Calculated properties

* Sr3Ga2Sn3 in Cmcm: HSE06 hybrid DFT computed Eg (with SOC) 0.00 eV
* Mg2PtZn in I-4m2: r2SCAN meta-GGA computed Eg (with SOC) 0.00 eV
* Hf4IrAg in P4/mmm: r2SCAN meta-GGA computed Eg (with SOC) 0.00 eV
* Sr3GaSb in C2/m: HSE06 hybrid DFT computed Eg (with SOC) 0.00 eV
* Li4PdNp3S8 in C2/m: r2SCAN meta-GGA computed Eg (with SOC) 0.00 eV
* MnFeIrGe in Pmn2_1: r2SCAN meta-GGA computed Eg (with SOC) 0.00 eV
* Au2SnBi in R-3m: r2SCAN meta-GGA computed Eg (with SOC) 0.00 eV
* Pd4PtBi2 in C2/m: r2SCAN meta-GGA computed Eg (with SOC) 0.00 eV
* Y2AuIn in Fm-3m: r2SCAN meta-GGA computed Eg (with SOC) 0.00 eV
* TaW in C2/m: r2SCAN meta-GGA computed Eg (with SOC) 0.00 eV
* Y6Bi5Sb in C2/m: HSE06 hybrid DFT computed Eg (with SOC) 0.00 eV
* PbMn5Cl12 in C2/m: HSE06 hybrid DFT computed Eg (with SOC) 4.42 eV
* BiTeSe3 in P2_1/m: HSE06 hybrid DFT computed Eg (with SOC) 0.00 eV
* Hf2MoPd in Fm-3m: r2SCAN meta-GGA computed Eg (with SOC) 0.00 eV
* RhAu3Sn6 in P2_1/c: r2SCAN meta-GGA computed Eg (with SOC) 0.00 eV
* Bi2Te in P-3m1: HSE06 hybrid DFT computed Eg (with SOC) 0.00 eV
* HfZr2Au in P4mm: r2SCAN meta-GGA computed Eg (with SOC) 0.00 eV
* U2RuPt3Si4 in P-4m2: r2SCAN meta-GGA computed Eg (with SOC) 0.00 eV
* NiTe5 in Cmmm: r2SCAN+rVV10 computed Eg (with SOC) 0.00 eV
* ThPu2I6 in R3m: r2SCAN+rVV10 computed Eg (with SOC) 0.00 eV
* PtAu2In2Bi2 in C2/m: HSE06 hybrid DFT computed Eg (with SOC) 0.00 eV
* VRh2Pt6 in C2/m: r2SCAN meta-GGA computed Eg (with SOC) 0.00 eV
* V2Te3 in P2_1/m: r2SCAN meta-GGA computed Eg (with SOC) 0.00 eV
* Au8GeSb2 in C2/m: HSE06 hybrid DFT computed Eg (with SOC) 0.00 eV
* Ba2IrPdN in P4/mmm: HSE06 hybrid DFT computed Eg (with SOC) 0.00 eV
* La3Ta0.5Sb0.5O7 in Cmcm, random solid solution: HSE06 hybrid DFT computed Eg (with SOC) 5.08 eV, computed Eg^dir 5.25 eV, computed bowing constant of the band gap -0.98 eV, SOC-corrected bandgap bowing parameter -1.05 eV
* Li4Tb3SbS8 in R-3m: HSE06 hybrid DFT (remark: 4f levels left out) computed Eg (with SOC) 2.23 eV
* Ba2V0.5As1.5O7 in P-1, random solid solution: HSE06 hybrid DFT computed Eg (with SOC) 5.27 eV
* Fe2Pd3Pt in Cmmm: r2SCAN meta-GGA computed Eg (with SOC) 0.00 eV
* La3Co7Pt2 in R-3m: r2SCAN meta-GGA computed Eg (with SOC) 0.00 eV
* Ta4Nb3Zn in P4/mmm: r2SCAN meta-GGA computed Eg (with SOC) 0.00 eV
* Ta3RuRh2 in Imma: r2SCAN meta-GGA computed Eg (with SOC) 0.00 eV